{"compound": "β-Ga2O3", "space_group": "C2/m", "system": "Cl on O's site next to F on O's site", "method": "DFT-r2SCAN", "remark": "the host may rearrange around Cl_O–F_O(0); at or just beyond a band edge in HSE06", "charge-state transition level (+2/0) referenced to the VBM [eV]": 3.38}
{"compound": "chalcopyrite CuInS2", "space_group": "I-42d", "system": "interstitial S", "method": "r2SCAN with HSE06 band edges", "charge-state transition level (+2/+1) referenced to the VBM [eV]": 0.10, "charge-state transition level (+2/+1) under the CBM [eV]": 1.09, "charge-state transition level (+1/0) referenced to the VBM [eV]": 0.33, "charge-state transition level (+1/0) under the CBM [eV]": 0.86}